Simulation summary

CaMgO2 (R-3m) by r2SCAN → volume of the unit cell (hexagonal axes, Z = 3) 137.8 Å³, volume per atom 11.48 Å³
Al2CuCo (Cmme) by MS0 → unit-cell volume 193.0 Å³, number of formula units Z 4
GaNiHf2 (P4/mmm) by PBEsol → cell volume 65.99 Å³, number of formula units Z 1, volume per atom 16.50 Å³
Cu3BiO4 (Pm-3n) by r2SCAN → unit cell volume 185.0 Å³, number of atoms in the cell 16
RhMgSb (F-43m) by PBEsol → cell volume (Z = 4) 235.8 Å³
Ti2GeO6 (P42/mnm) by r2SCAN+D3(BJ)-ATM → cell volume (Z = 2) 180.1 Å³
WMo2Ni2 (C2/m) by PBE → volume of the unit cell (10 atoms) 139.5 Å³, volume per atom 13.95 Å³
Cu2MgGeSe4 (I-4) by SCAN → volume of the conventional unit cell (16 atoms) 359.8 Å³, volume per atom 22.49 Å³